First-principles data

CaLaCu2As2 [P-3m1, #164]
functional: r2SCAN+SOC
cell volume V: 124.2 Å³
number of atoms in the cell: 6

K2SnGeCl6 [Pm, #6]
functional: LDA
unit cell volume: 266.2 Å³
number of formula units Z: 1

AgSn2Bi [P21/m, #11]
functional: PET-OMAD-S (machine-learned potential)
unit-cell volume: 199.7 Å³
number of formula units Z: 2

VO2F·H2O [P1, #1]
functional: r2SCAN+D4
volume of the unit cell (7 atoms): 71.89 Å³

zircon-type bismuth vanadate
functional: PBEsol
unit cell volume: 342.0 Å³
number of formula units Z: 4
volume per atom: 14.25 Å³

Fe2PtPd [Pmmm]
functional: PBEsol
conventional cell volume (4 atoms): 53.27 Å³
volume per atom: 13.32 Å³

BiAs3O6 [R-3m, #166]
functional: HSE06
conventional cell volume (hexagonal axes, Z = 6): 1140 Å³
volume per atom: 19.00 Å³

Li3Rh4B4 [P-1]
functional: r2SCAN
unit cell volume (Z = 1): 140.6 Å³

MgAl2HfO6 [R3, #146]
functional: r2SCAN
cell volume (hexagonal axes, 30 atoms): 291.1 Å³

NaWO3(OH)·H2O [P21, #4]
functional: r2SCAN+rVV10
unit cell volume (20 atoms): 201.4 Å³

Ba4Zn2N2AsP [Pm, #6]
functional: r2SCAN
unit cell volume (Z = 1): 256.2 Å³

CaLaPt2Zn2 [P-3m1, #164]
functional: PBEsol
unit cell volume (6 atoms): 124.2 Å³